Computed values

- intermetallic SrAg2Al (P6_3/mmc): DFT (r2SCAN) interband ε2 at 0.5 eV 15, interband ε2 at 0.75 eV 8.8, interband ε2 at 1 eV 15, interband ε2 at 1.25 eV 13, interband ε2 at 1.5 eV 6.3, interband ε2 at 2 eV 7.5
- vanadium gold nitride V3AuN (Pm-3m): DFT (r2SCAN) interband ε2 at 3 eV 16, interband ε2 at 5 eV 6.3
- actinium bismuth telluride Ac3Bi2Te (Immm): r²SCAN+rVV10 interband ε2 at 0.5 eV 0.86, interband ε2 at 0.75 eV 0.28, interband ε2 at 1 eV 0.15, interband ε2 at 1.25 eV 0.10, interband ε2 at 1.5 eV 0.55, interband ε2 at 2 eV 6.3
- CaLaPt2As2 (P-3m1): DFT (r2SCAN) interband ε2 at 3 eV 10, interband ε2 at 5 eV 6.5